First-principles data

MoMnCo2 (P4/mmm, no. 123)
functional: r²SCAN
remark: metallic, and in good metals electrons carry most of the heat
B/G ratio: 1.92
compressional wave velocity: 6.23 km/s
transverse sound velocity: 3.45 km/s
vm: 3.85 km/s
ΘD: 490 K
minimum lattice contribution to the thermal conductivity: 1.3 W m-1 K-1

Mo4Ru (C2/m)
functional: r²SCAN
remark: metallic, and in good metals electrons carry most of the heat
B/G ratio: 2.43
compressional wave velocity: 6.36 km/s
transverse sound velocity: 3.28 km/s
vm: 3.67 km/s
ΘD: 441 K
minimum lattice contribution to the thermal conductivity: 1.2 W m-1 K-1

NiIr (C2/m, no. 12)
functional: r²SCAN
remark: metallic, and in good metals electrons carry most of the heat
B/G ratio: 2.42
compressional wave velocity: 5.03 km/s
transverse sound velocity: 2.59 km/s
vm: 2.91 km/s
ΘD: 372 K
minimum lattice contribution to the thermal conductivity: 1.1 W m-1 K-1

ZrMn2C2 (P-3m1)
functional: r²SCAN
remark: metallic, and in good metals electrons carry most of the heat
B/G ratio: 1.79
compressional wave velocity: 7.63 km/s
transverse sound velocity: 4.32 km/s
vm: 4.80 km/s
ΘD: 645 K
minimum lattice contribution to the thermal conductivity: 1.8 W m-1 K-1